DFT results

crystal  space group  theory  CBM effective mass [m_0]
monoclinic LiAgCl4  C2/c  r2SCAN+rVV10  1.40